Calculated properties

| Crystal | Space group | Functional | Real part ε1 of the complex permittivity for 633 nm light | Absorptive part ε2 of the complex permittivity for 633 nm light |
|---|---|---|---|---|
| BaMnGa2Ge | P4/mmm | r²SCAN | 6.1 | 22 |